Au2Cl6ScTl (C2/m, monoclinic) | HSEsol | unit cell volume: 638.6 Å³ | number of formula units Z: 2